1. tetragonal Sc4As2PSe (P4/mmm): GGA-PBEsol cell volume (Z = 1) 154.2 Å³
2. tetragonal Ti3CN2 (I4/mmm): GGA-PBEsol cell volume 113.9 Å³, number of formula units Z 2
3. hexagonal La3Pd3GeP2 (P63/mmc): r²SCAN cell volume (18 atoms) 392.4 Å³
4. tetragonal TaCo4Al5 (P4/mmm): r²SCAN cell volume (10 atoms) 122.9 Å³, volume per atom 12.29 Å³
5. hexagonal GaP (P63/mmc): MS2 cell volume 67.76 Å³, number of atoms in the cell 4, volume per atom 16.94 Å³
6. monoclinic CaCo3As8O16 (P2): r2SCAN+U cell volume 416.4 Å³, number of formula units Z 1, volume per atom 14.87 Å³
7. orthorhombic Rb2Rh4SiAs3 (Amm2): r²SCAN cell volume (20 atoms) 454.4 Å³
8. tetragonal HfZr2 (I4/mmm): r²SCAN cell volume 138.1 Å³, number of atoms in the cell 6
9. cubic ordered Ba0.5Sr0.25Ca0.25 (F-43m): GGA-PBEsol cell volume (16 atoms) 821.4 Å³, volume per atom 51.34 Å³
10. rhombohedral Ba3PtAu2As3 (R32): r²SCAN cell volume (hexagonal axes) 733.0 Å³, number of formula units Z 3, volume per atom 27.15 Å³
11. SrNb2S6 (C2/m): SevenNet-0 (machine-learned potential) cell volume 475.6 Å³, number of formula units Z 2, volume per atom 26.42 Å³
12. Eu3Au7B2 (P63/mmc): PBE+U cell volume 477.4 Å³, number of formula units Z 2, volume per atom 19.89 Å³
13. orthorhombic TaPt (Pmma): HISS cell volume 63.96 Å³, number of formula units Z 2, volume per atom 15.99 Å³
14. Cu3Au-type PtCu3: EAM (force field) cell volume 47.20 Å³, number of atoms in the cell 4, volume per atom 11.80 Å³
15. hexagonal KCaSb (P63/mmc): DFT-LDA cell volume 177.9 Å³, number of atoms in the cell 6
16. monoclinic LuV21Te22Se17S3 (Cm): r²SCAN cell volume 3113 Å³, number of atoms in the cell 128, volume per atom 24.32 Å³
17. trigonal Ca3S2Te (P-3m1): r²SCAN cell volume (6 atoms) 156.5 Å³, volume per atom 26.09 Å³
18. tetragonal BaCd2Sb (P4mm): AM05 cell volume (Z = 1) 127.0 Å³
19. cubic Hf3ScN4 (Pm-3m): GGA-PBE cell volume (Z = 1) 93.21 Å³
20. orthorhombic Ga2BiSbO8 (Immm): MS1 cell volume 275.7 Å³, number of formula units Z 2
21. ZrTiCu2 (P4mm): r²SCAN cell volume 62.84 Å³, number of formula units Z 1
22. triclinic AlVO4 (P-1): GGA-PBEsol cell volume (Z = 6) 426.6 Å³
23. cubic Sc4MgRh (F-43m): r²SCAN cell volume 2129 Å³, number of formula units Z 16
24. monoclinic InAl2Ga2P3As2 (Cm): GGA-PBEsol cell volume 444.5 Å³, number of atoms in the cell 20